Computed values

With DFT (r2SCAN), we obtain for orthorhombic HfRh6Zn5 in Cmmm, No. 65 (remark: metallic, and in good metals electrons carry most of the heat) a B/G of 2.40, a longitudinal sound velocity of 5.22 km/s, a transverse sound velocity of 2.70 km/s, an average acoustic velocity of 3.02 km/s, a Debye temperature θD of 374 K and a theoretical minimum κL of 1.0 W/m·K.